{"compound": "Cs2SCl2Br4", "space_group": "No. 139", "method": "GGA-PBEsol", "unit-cell volume (Z = 2) [Å³]": 570.7}
{"compound": "Be4TeO7", "space_group": "F-43m", "method": "r²SCAN", "unit-cell volume (Z = 4) [Å³]": 435.8, "volume per atom [Å³]": 9.080}
{"compound": "Zr3Ta3Ga4", "space_group": "No. 38", "method": "GGA-PBE", "unit-cell volume (Z = 2) [Å³]": 365.9}
{"compound": "Al2O3", "space_group": "C2/m", "method": "r²SCAN", "unit-cell volume [Å³]": 202.2, "number of formula units Z": 4}
{"compound": "AlHf4N3", "space_group": "P63/mmc", "method": "r²SCAN", "unit-cell volume [Å³]": 217.8, "number of formula units Z": 2, "volume per atom [Å³]": 13.61}
{"compound": "Cd3ZnTe4", "space_group": "No. 8", "method": "GGA-PBEsol", "unit-cell volume [Å³]": 521.3, "number of formula units Z": 2, "volume per atom [Å³]": 32.58}
{"compound": "Sn8Se5STe2", "space_group": "No. 22", "method": "GGA-PBEsol", "unit-cell volume [Å³]": 1732, "number of formula units Z": 4}
{"compound": "RuAgZn", "space_group": "No. 129", "method": "r²SCAN", "unit-cell volume (6 atoms) [Å³]": 88.74, "volume per atom [Å³]": 14.79}
{"compound": "In2TeSSe", "space_group": "No. 9", "method": "GGA-PBEsol", "unit-cell volume (20 atoms) [Å³]": 685.3}
{"compound": "Ruddlesden-Popper Sr2NdMn2O7", "method": "r²SCAN", "unit-cell volume [Å³]": 294.7, "number of formula units Z": 2}
{"compound": "W2MoSi6", "space_group": "No. 12", "method": "GGA-PBEsol", "unit-cell volume [Å³]": 240.9, "number of formula units Z": 2, "volume per atom [Å³]": 13.38}
{"compound": "Ge3ZrO8", "space_group": "No. 115", "method": "GGA-PBE", "unit-cell volume (Z = 1) [Å³]": 128.3}